DFT results

At the PBEsol+DMFT level, Ag₃CrPt₄ in I4/mmm shows a largest lasting moment of a d shell in the paramagnet of 3.616 μB and a largest instantaneous moment of a d shell of 3.831 μB.
According to PBEsol+DMFT, Ga₂OsTi in F4̄3m has a largest lasting moment of a d shell in the paramagnet of 0.065 μB, a largest instantaneous moment of a d shell of 1.582 μB and a mass enhancement of the quasiparticles of 1.055.
At the PBEsol+DMFT level, the (10-10) surface of Mn3Sn in P63/mmc (4.6 Å film) shows a largest lasting moment of a d shell in the paramagnet of 2.651 μB and a largest instantaneous moment of a d shell of 3.097 μB.
At the PBEsol+DMFT level, FeNiAg2 in P4mm (on the lattice of FeNiCu2) shows a largest lasting moment of a d shell in the paramagnet of 1.701 μB, a largest instantaneous moment of a d shell of 2.268 μB and a mass enhancement of the quasiparticles of 3.312.
According to PBEsol+DMFT, COTaV in P6̄m2 has a largest lasting moment of a d shell in the paramagnet of 0.365 μB, a largest instantaneous moment of a d shell of 1.817 μB and a mass enhancement of the quasiparticles of 1.308.
At the PBEsol+DMFT level, AgAl₂Co₂ in Cm shows a largest lasting moment of a d shell in the paramagnet of 0.573 μB, a largest instantaneous moment of a d shell of 1.502 μB and a mass enhancement of the quasiparticles of 1.782.
At the PBEsol+DMFT level, the (110) face of Co₂MgNb in Fm3̄m (6.3 Å film) shows a largest lasting moment of a d shell in the paramagnet of 0.341 μB, a largest instantaneous moment of a d shell of 1.806 μB and a mass enhancement of the quasiparticles of 1.454.
According to PBEsol+DMFT, Cu7Ru in Fm-3m has a largest lasting moment of a d shell in the paramagnet of 0.282 μB, a largest instantaneous moment of a d shell of 1.459 μB and a mass enhancement of the quasiparticles of 1.140.
At the PBEsol+DMFT level, GaMn₃Se₈V in R3m shows a largest lasting moment of a d shell in the paramagnet of 3.598 μB and a largest instantaneous moment of a d shell of 3.772 μB.
At the PBEsol+DMFT level, Ni3In2 in P-3m1 shows a largest lasting moment of a d shell in the paramagnet of 0.327 μB, a largest instantaneous moment of a d shell of 1.030 μB and a mass enhancement of the quasiparticles of 1.704.
At the PBEsol+DMFT level, AsPTaV in Imm2 shows a largest lasting moment of a d shell in the paramagnet of 0.115 μB, a largest instantaneous moment of a d shell of 1.857 μB and a mass enhancement of the quasiparticles of 1.145.
According to PBEsol+DMFT, Fe₃RuTa₄ in P4/mmm has a largest lasting moment of a d shell in the paramagnet of 1.097 μB, a largest instantaneous moment of a d shell of 1.952 μB and a mass enhancement of the quasiparticles of 2.568.
According to PBEsol+DMFT, AlCuIrNb in F4̄3m has a largest lasting moment of a d shell in the paramagnet of 0.054 μB, a largest instantaneous moment of a d shell of 1.707 μB and a mass enhancement of the quasiparticles of 1.067.
At the PBEsol+DMFT level, CoPd₃ in I4/mmm shows a largest lasting moment of a d shell in the paramagnet of 1.928 μB and a largest instantaneous moment of a d shell of 2.014 μB.
At the PBEsol+DMFT level, Ba3NiO4 in R-3c (+2% uniaxial strain along [0001], other dimensions held) shows a largest lasting moment of a d shell in the paramagnet of 1.889 μB and a largest instantaneous moment of a d shell of 1.932 μB.
At the PBEsol+DMFT level, Co₃MnPd₂ in C2/m shows a largest lasting moment of a d shell in the paramagnet of 3.805 μB and a largest instantaneous moment of a d shell of 3.914 μB.
At the PBEsol+DMFT level, Sc4CoCu3 in P4/mmm shows a largest lasting moment of a d shell in the paramagnet of 0.346 μB, a largest instantaneous moment of a d shell of 1.446 μB and a mass enhancement of the quasiparticles of 1.215.
According to PBEsol+DMFT, LiTiRhPb in F-43m (-0.5% uniaxial strain along [001]) has a largest lasting moment of a d shell in the paramagnet of 0.005 μB and a largest instantaneous moment of a d shell of 1.642 μB.
At the PBEsol+DMFT level, the (101̄0) face of CIn₂NV₄ in P3̄m1 (5.2 Å film) shows a largest lasting moment of a d shell in the paramagnet of 1.233 μB, a largest instantaneous moment of a d shell of 2.228 μB and a mass enhancement of the quasiparticles of 1.820.
At the PBEsol+DMFT level, A15 V3Au in Pm-3n shows a largest lasting moment of a d shell in the paramagnet of 0.539 μB, a largest instantaneous moment of a d shell of 1.996 μB and a mass enhancement of the quasiparticles of 1.524.
According to PBEsol+DMFT, Cu₂FePt₃ in Cmmm has a largest lasting moment of a d shell in the paramagnet of 2.778 μB and a largest instantaneous moment of a d shell of 2.951 μB.
According to PBEsol+DMFT, FPRhSr in P4/nmm has a largest lasting moment of a d shell in the paramagnet of 0.103 μB and a largest instantaneous moment of a d shell of 1.149 μB.
At the PBEsol+DMFT level, Al₂CoMn in P4/mmm shows a largest lasting moment of a d shell in the paramagnet of 1.500 μB, a largest instantaneous moment of a d shell of 2.307 μB and a mass enhancement of the quasiparticles of 2.723.
At the PBEsol+DMFT level, CoIrMgSn in F4̄3m (-1.5% biaxial strain in the (110) plane) shows a largest lasting moment of a d shell in the paramagnet of 0.416 μB, a largest instantaneous moment of a d shell of 1.390 μB and a mass enhancement of the quasiparticles of 1.735.